Simulation summary

Formula  Symmetry  System  Functional  Remark  Result  measured
Br  Cmcm  no spin  r²SCAN+rVV10  -  calculated band-gap energy 1.58 eV  -
Mg-Pd-Pt-Al compound MgPdPtAl  F-43m  -  r²SCAN  -  elastic modulus c11 171 GPa; elastic modulus c12 144 GPa; elastic modulus c44 79.4 GPa  -
AgLiTeCl6  P-31c  -  r²SCAN+rVV10  -  Ag 4d PDOS per atom integrated over occupied states 9.9; band center ε_4d − E_VBM of occupied Ag states -1.86 eV; Te 5s PDOS per atom integrated over occupied states 2.0; band center ε_5s − E_VBM of occupied Te states -10.93 eV; Te 5p PDOS per atom integrated over occupied states 2.6; Cl 3p PDOS per atom integrated over occupied states 5.5  -
CoMn3N4  I-42m  -  r²SCAN  -  principal EFG component V_zz at the Co site 0.39 ×10²¹ V/m²; Co quadrupolar asymmetry parameter η_Q 0.00; magnitude of the Co quadrupole coupling constant 3.96 MHz; highest-frequency Co NQR line 0.849 MHz; principal EFG component V_zz at the N site -0.75 ×10²¹ V/m²; N quadrupolar asymmetry parameter η_Q 0.18  -
SnVS2Se2  P-3m1  under biaxial strain of -1% in the (0001) plane  HSE06+D3(BJ)  -  volume 20.4 A^3/atom  -
Sc-Ni-Cu-Al compound ScNiCuAl  F-43m  -  r²SCAN  -  avg. Bader charge (Sc) 1.51 e; avg. Bader charge (Ni) -1.42 e; avg. Bader charge (Cu) -1.11 e; avg. Bader charge (Al) 1.02 e  -
Cu2SrBaSe2F2  P4mm  self-trapped hole  r²SCAN  no self-trapped carrier was found  trapping energy 0.00 eV  -
alpha-plumbous oxide  -  Pb 4f7/2 core level  HSE06  -  binding energy E_B (E_VBM = 0) 135.40 eV  -
strontium silver fluoride Sr2AgF8  Immm  -  r²SCAN  -  elastic modulus c11 105 GPa; elastic modulus c12 33.0 GPa; elastic modulus c13 45.3 GPa; elastic modulus c22 115 GPa; elastic modulus c23 51.2 GPa; elastic modulus c33 75.3 GPa  -
B1 barium monoselenide  -  -  r²SCAN0  of the electrons alone, at long wavelengths  refractive index 2.10; refractive index anisotropy (Δn) 0.000  refractive index = 2.268 (cubic, at 589 nm, 298 K)
rhombohedral calcium monouranate  -  calculated at 300 K  r²SCAN  -  cutoff frequency for 50% of the phonon heat transport in 100 nm grains 108 cm^-1; cutoff frequency for 90% of the phonon heat transport in 100 nm grains 375 cm^-1  -
As substituting for Ge at the PdGe(001)/Ge(111) interface  -  1.2·10¹⁴ at./cm²  HSE06  an idealized interface; the same calculation in r2SCAN failed its lab check  site energy w.r.t. the main interface site (substitutional, bulk-like Ge) 1.01 eV; E(Ge site, 3rd atomic layer of Ge) − E(main interface site) 0.56 eV; energy difference ΔE for Ge-site substitution in the first PdGe atomic layer, measured from the main interface site 0.00 eV; ΔE (substituting for Ge in bulk PdGe, relative to the main interface site) 0.60 eV  -
gold indium antimonide Au2InSb  Pm  -  r²SCAN  metallic, and in good metals electrons carry most of the heat  B/G ratio 3.76; longitudinal sound velocity 3.01 km s⁻¹; shear-wave speed c_s 1.33 km s⁻¹; average elastic wave velocity v_m 1.51 km s⁻¹; Debye temperature θ_D 160 K; minimum phonon thermal conductivity 0.40 W/m·K  -
Ru4Pd2Ag7Zn2Ge2Si  P4/mmm  spin-orbit: if heavy  phonons alone in r²SCAN, at 300 K  -  r2SCAN electron-phonon resistivity at room temperature, SOC-corrected where applicable 8.91 μΩ·cm; conduction-electron mean free path at room temperature calculated with r2SCAN plus any correction for spin-orbit interaction 19.5 nm  -
hafnium(IV) silicate  I4_1/amd  B_Si-La_Hf  r²SCAN  the host may rearrange around B_Si–La_Hf(+1)  association energy for B_Si (q = +1) + La_Hf (q = 0) ⇌ (B_Si-La_Hf) (q = +1) (energy released on pairing) 0.90 eV  -
La-Cu-Bi compound La4Cu3Bi8  P-4m2  -  r²SCAN+rVV10  -  heat of formation -0.70 eV per atom  -